According to DFT-r2SCAN, monoclinic Pd-Ag-Au compound Pd₂Ag₄Au₃ [No. 12] has an electrons per atom (filled shells, Pd 4d) of 9.5, a band centre from the Fermi level (filled shells, Pd 4d) of -2.16 eV, an electrons per atom (filled shells, Ag 4d) of 9.9, a band centre from the Fermi level (filled shells, Ag 4d) of -4.54 eV, an electrons per atom (filled shells, Au 5d) of 9.8 and a band centre from the Fermi level (filled shells, Au 5d) of -4.25 eV.
At the DFT-r2SCAN level, tetragonal La-Au-Sn compound LaAu₂Sn₂ [No. 129] shows an electrons per atom (filled shells, La 5d) of 2.1, a band centre from the Fermi level (filled shells, La 5d) of -2.36 eV, an electrons per atom (filled shells, La 4f) of 0.2, a band centre from the Fermi level (filled shells, La 4f) of -1.58 eV, an electrons per atom (filled shells, Au 5d) of 9.6 and a band centre from the Fermi level (filled shells, Au 5d) of -5.22 eV.
According to DFT-r2SCAN, monoclinic yttrium phosphide YP₂ [No. 14] has an electrons per atom (filled shells, Y 4d) of 2.0, a band centre from the Fermi level (filled shells, Y 4d) of -3.47 eV, an electrons per atom (filled shells, P 3p) of 3.6 and a band centre from the Fermi level (filled shells, P 3p) of -3.54 eV.
At the r²SCAN+U level, BaCoV2O8 [P-3] shows an electrons per atom (filled shells, Ba 5p) of 5.9, a band centre from the valence band top (filled shells, Ba 5p) of -10.03 eV, an electrons per atom (filled shells, Co 3d) of 6.8, a band centre from the valence band top (filled shells, Co 3d) of -3.47 eV, an electrons per atom (filled shells, V 3d) of 2.9 and a band centre from the valence band top (filled shells, V 3d) of -2.83 eV.
At the DFT-r2SCAN level, tetragonal barium silver tin antimonide Ba₂Ag₄Sn₃Sb [No. 115] shows an electrons per atom (filled shells, Sn 5p) of 3.3, a band centre from the Fermi level (filled shells, Sn 5p) of -2.17 eV, an electrons per atom (filled shells, Sb 5s) of 1.8, a band centre from the Fermi level (filled shells, Sb 5s) of -9.30 eV, an electrons per atom (filled shells, Sb 5p) of 3.9 and a band centre from the Fermi level (filled shells, Sb 5p) of -2.83 eV.
At the DFT-r2SCAN level, orthorhombic Sr-Pd-Ag-In compound SrPdAg₂In [No. 44] shows an electrons per atom (filled shells, Pd 4d) of 9.5, a band centre from the Fermi level (filled shells, Pd 4d) of -2.68 eV, an electrons per atom (filled shells, Ag 4d) of 9.8, a band centre from the Fermi level (filled shells, Ag 4d) of -4.91 eV, an electrons per atom (filled shells, In 5s) of 1.5 and a band centre from the Fermi level (filled shells, In 5s) of -5.43 eV.
According to DFT-r2SCAN, tetragonal yttrium scandium platinum silicide Y₂ScPt₃Si₄ [No. 115] has an electrons per atom (filled shells, Y 4d) of 2.1, a band centre from the Fermi level (filled shells, Y 4d) of -2.79 eV, an electrons per atom (filled shells, Sc 3d) of 1.9, a band centre from the Fermi level (filled shells, Sc 3d) of -2.29 eV, an electrons per atom (filled shells, Pt 5d) of 8.9 and a band centre from the Fermi level (filled shells, Pt 5d) of -4.52 eV.
According to DFT-r2SCAN, tetragonal La-Cu-Ag compound LaCu₂Ag₂ [No. 139] has an electrons per atom (filled shells, La 5d) of 2.3, a band centre from the Fermi level (filled shells, La 5d) of -2.30 eV, an electrons per atom (filled shells, La 4f) of 0.2, a band centre from the Fermi level (filled shells, La 4f) of -1.97 eV, an electrons per atom (filled shells, Cu 3d) of 9.7 and a band centre from the Fermi level (filled shells, Cu 3d) of -2.98 eV.
According to DFT-r2SCAN, tetragonal scandium aluminum antimonide Sc₅Al₂Sb [No. 140] has an electrons per atom (filled shells, Sb 5p) of 4.0 and a band centre from the Fermi level (filled shells, Sb 5p) of -3.47 eV.
According to DFT-r2SCAN, Ba2RuPtGa6 [R-3m] has an electrons per atom (filled shells, Ba 5p) of 5.9, a band centre from the Fermi level (filled shells, Ba 5p) of -13.95 eV, an electrons per atom (filled shells, Ru 4d) of 7.6, a band centre from the Fermi level (filled shells, Ru 4d) of -2.56 eV, an electrons per atom (filled shells, Pt 5d) of 9.0 and a band centre from the Fermi level (filled shells, Pt 5d) of -3.92 eV.
At the r²SCAN+U level, orthorhombic cesium lithium neptunium oxide CsLiNpO₃ [No. 63] shows an electrons per atom (filled shells, O 2p) of 4.9 and a band centre from the valence band top (filled shells, O 2p) of -3.11 eV.
According to DFT-r2SCAN, tetragonal Y-Mg-Rh-Sn compound Y₂MgRh₄Sn₃ [No. 115] has an electrons per atom (filled shells, Y 4d) of 1.9, a band centre from the Fermi level (filled shells, Y 4d) of -2.37 eV, an electrons per atom (filled shells, Rh 4d) of 8.5, a band centre from the Fermi level (filled shells, Rh 4d) of -2.40 eV, an electrons per atom (filled shells, Sn 5s) of 1.4 and a band centre from the Fermi level (filled shells, Sn 5s) of -8.15 eV.
According to DFT-r2SCAN, Zr6NbRh2 [C2/m] has an electrons per atom (filled shells, Zr 4d) of 3.0, a band centre from the Fermi level (filled shells, Zr 4d) of -1.75 eV, an electrons per atom (filled shells, Nb 4d) of 4.4, a band centre from the Fermi level (filled shells, Nb 4d) of -1.31 eV, an electrons per atom (filled shells, Rh 4d) of 8.3 and a band centre from the Fermi level (filled shells, Rh 4d) of -3.01 eV.
At the r²SCAN+rVV10 level, rhombohedral lead magnesium indium iodide PbMgIn₂I₆ [No. 146] shows an electrons per atom (filled shells, I 5p) of 5.4 and a band centre from the valence band top (filled shells, I 5p) of -1.89 eV.
At the r²SCAN+U level, AgPdCrO4 [Imma] shows an electrons per atom (filled shells, Ag 4d) of 9.7, a band centre from the valence band top (filled shells, Ag 4d) of -1.98 eV, an electrons per atom (filled shells, Pd 4d) of 8.0, a band centre from the valence band top (filled shells, Pd 4d) of -3.97 eV, an electrons per atom (filled shells, Cr 3d) of 4.1 and a band centre from the valence band top (filled shells, Cr 3d) of -2.35 eV.
According to DFT-r2SCAN, tetragonal Hf-Zr-Al compound HfZrAl₂ [No. 123] has an electrons per atom (filled shells, Hf 5d) of 3.2, a band centre from the Fermi level (filled shells, Hf 5d) of -1.95 eV, an electrons per atom (filled shells, Zr 4d) of 3.2, a band centre from the Fermi level (filled shells, Zr 4d) of -1.74 eV, an electrons per atom (filled shells, Al 3p) of 2.2 and a band centre from the Fermi level (filled shells, Al 3p) of -2.80 eV.
At the DFT-r2SCAN level, Gd5Si3C [P63/mcm] shows an electrons per atom (filled shells, Gd 5d) of 2.0, an electrons per atom (filled shells, Gd 4f) of 7.0, a band centre from the Fermi level (filled shells, Gd 4f) of -4.77 eV, an electrons per atom (filled shells, Si 3p) of 3.1, a band centre from the Fermi level (filled shells, Si 3p) of -1.57 eV and an electrons per atom (filled shells, C 2p) of 3.2.
At the DFT-r2SCAN level, AlAsO4 [P3121] shows an electrons per atom (filled shells, O 2p) of 5.1 and a band centre from the valence band top (filled shells, O 2p) of -2.04 eV.
According to r²SCAN+U, triclinic Na₃TiP₃O₉N [No. 1] has an electrons per atom (filled shells, N 2p) of 4.4 and a band centre from the valence band top (filled shells, N 2p) of -6.59 eV.
According to DFT-r2SCAN, tetragonal La-Mg-Pt-In compound LaMg₂PtIn [No. 107] has an electrons per atom (filled shells, In 5s) of 1.4, a band centre from the Fermi level (filled shells, In 5s) of -5.61 eV, an electrons per atom (filled shells, In 5p) of 2.8 and a band centre from the Fermi level (filled shells, In 5p) of -1.88 eV.
At the DFT-r2SCAN level, monoclinic Cs₂ZrGe₂O₇ [No. 15] shows an electrons per atom (filled shells, Cs 5p) of 5.9, a band centre from the valence band top (filled shells, Cs 5p) of -6.28 eV, an electrons per atom (filled shells, Zr 4d) of 1.8, a band centre from the valence band top (filled shells, Zr 4d) of -2.78 eV, an electrons per atom (filled shells, Ge 4s) of 0.5 and a band centre from the valence band top (filled shells, Ge 4s) of -6.82 eV.
According to r²SCAN+rVV10, tetragonal rubidium ytterbium magnesium arsenide Rb₂YbMgAs₂ [No. 115] has an electrons per atom (filled shells, Rb 4p) of 6.0, a band centre from the valence band top (filled shells, Rb 4p) of -13.38 eV, an electrons per atom (filled shells, Yb 5d) of 2.0, an electrons per atom (filled shells, Yb 4f) of 13.8, a band centre from the valence band top (filled shells, Yb 4f) of -0.06 eV and an electrons per atom (filled shells, As 4s) of 1.6.
According to DFT-r2SCAN, cubic Li-Zr-Ni-Ga compound LiZrNiGa [No. 216] has an electrons per atom (filled shells, Zr 4d) of 3.3, a band centre from the valence band top (filled shells, Zr 4d) of -1.59 eV, an electrons per atom (filled shells, Ni 3d) of 8.8, a band centre from the valence band top (filled shells, Ni 3d) of -1.72 eV, an electrons per atom (filled shells, Ga 4s) of 1.2 and a band centre from the valence band top (filled shells, Ga 4s) of -6.45 eV.
According to r²SCAN+rVV10, monoclinic Hf₄BTe₅ [No. 12] has an electrons per atom (filled shells, Hf 5d) of 2.9, a band centre from the Fermi level (filled shells, Hf 5d) of -2.69 eV, an electrons per atom (filled shells, B 2p) of 2.8, a band centre from the Fermi level (filled shells, B 2p) of -2.26 eV, an electrons per atom (filled shells, Te 5s) of 1.8 and a band centre from the Fermi level (filled shells, Te 5s) of -11.20 eV.